Computed values

* Ca<sub>4</sub>Al<sub>6</sub>CrO<sub>16</sub> (I-4): DFT (r2SCAN) electrons per atom (filled shells, Al 3p) 0.7, band centre from the valence band top (filled shells, Al 3p) -2.61 eV, electrons per atom (filled shells, Cr 3d) 3.9, band centre from the valence band top (filled shells, Cr 3d) -3.71 eV, electrons per atom (filled shells, O 2p) 5.2, band centre from the valence band top (filled shells, O 2p) -1.76 eV
* Fr<sub>2</sub>SiS<sub>4</sub> (C2/m): r2SCAN+rVV10 electrons per atom (filled shells, Si 3p) 2.2, electrons per atom (filled shells, S 3p) 4.7, band centre from the valence band top (filled shells, S 3p) -1.99 eV
* BaSrMo<sub>2</sub>O<sub>8</sub> (I-4m2): DFT (r2SCAN) electrons per atom (filled shells, Ba 5p) 5.9, band centre from the valence band top (filled shells, Ba 5p) -9.14 eV, electrons per atom (filled shells, Mo 4d) 3.4, band centre from the valence band top (filled shells, Mo 4d) -3.12 eV, electrons per atom (filled shells, O 2p) 4.9, band centre from the valence band top (filled shells, O 2p) -1.43 eV
* BaLa<sub>4</sub>Sb<sub>5</sub> (Immm): r2SCAN+rVV10 electrons per atom (filled shells, Ba 5p) 6.0, band centre from the Fermi level (filled shells, Ba 5p) -12.56 eV, electrons per atom (filled shells, La 5d) 2.0, electrons per atom (filled shells, La 4f) 0.1, band centre from the Fermi level (filled shells, La 4f) -0.70 eV, electrons per atom (filled shells, Sb 5s) 1.6
* KEuSiS<sub>4</sub> (P2<sub>1</sub>): DFT (r2SCAN) electrons per atom (filled shells, S 3p) 4.7, band centre from the valence band top (filled shells, S 3p) -1.83 eV
* La<sub>4</sub>AgAl<sub>3</sub> (P4/mmm): DFT (r2SCAN) electrons per atom (filled shells, Al 3p) 1.9, band centre from the Fermi level (filled shells, Al 3p) -1.38 eV
* ordered PtTe<sub>1.5</sub>S<sub>0.5</sub> (C2/m): r2SCAN+rVV10 electrons per atom (filled shells, Pt 5d) 8.7, band centre from the Fermi level (filled shells, Pt 5d) -4.34 eV, electrons per atom (filled shells, Te 5s) 1.9, band centre from the Fermi level (filled shells, Te 5s) -11.83 eV, electrons per atom (filled shells, Te 5p) 4.1, band centre from the Fermi level (filled shells, Te 5p) -3.56 eV
* Ag<sub>3</sub>AuIn (Pnma): DFT (r2SCAN) electrons per atom (filled shells, Ag 4d) 9.8, band centre from the Fermi level (filled shells, Ag 4d) -4.90 eV, electrons per atom (filled shells, Au 5d) 9.7, band centre from the Fermi level (filled shells, Au 5d) -4.56 eV, electrons per atom (filled shells, In 5s) 1.3, band centre from the Fermi level (filled shells, In 5s) -5.91 eV